Calculated properties

Within r²SCAN+rVV10, C10H11BrClNO3 (P21) is found to have a V_zz(N) of -9.17 ×10²¹ V/m², a η_Q(N) of 0.02, a magnitude of e²qQ/h at the N site of 4.53 MHz, a highest N NQR frequency of 3.43 MHz, a V_zz(Br) of 74.8 ×10²¹ V/m² and a η_Q(Br) of 0.18. Within DFT (r2SCAN), Mn3B2 (P4/mbm) is found to have a magnetic moment at the B site of -0.14 μB. Within r²SCAN + SOC, Ni5Rh2Cu (I4/mmm) is found to have an orbital moment of Cu for c-axis magnetisation of 0.002 μB and a Cu orbital magnetic moment (spin quantization axis along a) of 0.002 μB. the rubidium silver lutetium iodide Rb2AgLuI6 (Fm-3m) was studied in hybrid DFT (HSE06), where its computed direct band gap equals 3.33 eV, its computed E_g^SOC equals 2.96 eV and its computed SOC-corrected minimum direct gap equals 3.09 eV. SrCo2(AsO4)2 (R-3) (at 300 K) was studied in r²SCAN+U, where its cubic anharmonicity of the forces at classical thermal amplitudes as a percentage of the harmonic term equals 16 and its 100 × κ_C/(κ_P + κ_C) equals 34. Within DFT-PBEsol, MgPb3S2Se2 (R3m) is found to have a VRH shear modulus G of 29.76 GPa, an E_VRH of 76.52 GPa, a C11 of 92.38 GPa, a C12 of 38.57 GPa and a C13 of 45.88 GPa. Within DFT (r2SCAN), Fe3Co (R-3m) is found to have an average volume per atom of 11.5 Å^3/atom. the V-Rh-Ga compound V5Rh6Ga (Immm) was studied in DFT (r2SCAN), where its V_zz(Ga) equals 1.19 ×10²¹ V/m², its η_Q(Ga) equals 0.81, its magnitude of e²qQ/h at the Ga site equals 4.91 MHz and its highest Ga NQR frequency equals 2.71 MHz.